With HISS, we obtain for a hexagonal CoPt5(10-10) slab (P-62m) (8.2 Å film) a theoretical energy band gap of 0.00 eV.